We ran r2SCAN on WReCoB2 in Imm2 and found that its shear modulus is 206 GPa and its Young's modulus is 521 GPa.
We ran r2SCAN+U on Ca2Cu3O5 in Cmmm, no. 65 and found that its shear modulus is 51 GPa and its Young's modulus is 135 GPa.